Crystal  Symmetry  System  Functional  Net magnetic moment [μB/atom]
BaTaCoO6  P312  ↑↑↓ spin order  PBEsol  0.07